Computed values

crystal; symmetry; system; method; result
antiperovskite Ca₃NSb; -; -3% isotropic strain within the (111) plane; r2SCAN; theoretical bandgap energy 0.58 eV
Ta₄RuC₃; R3̄m; -; PBE; theoretical bandgap energy 0.00 eV
Zn(CN)₂ (zinc(II) cyanide); P4̄3m; -; r2SCANh; theoretical bandgap energy 7.37 eV
LiLaO₂; P2₁/c; -; r2SCAN; net magnetization 0.00 μB per atom